## In₃Ga₂P₅ [R3m]
PET-OMat-S (machine-learned potential) results
incompressibility: 63 GPa

## Ir3CuGa4 [I4/mmm]
r2SCAN results
worst-axis resistivity scaling figure of merit ρ_0 × λ: 34.6 ×10⁻¹⁶ Ω m²